C16H12Cl2N4Zn [P-1] / r2SCAN+rVV10 / cell volume V 762.3 Å³ / number of atoms in the cell 70
CrMnN2Ta2 [P4mm] / r2SCAN / cell volume V (6 atoms) 69.18 Å³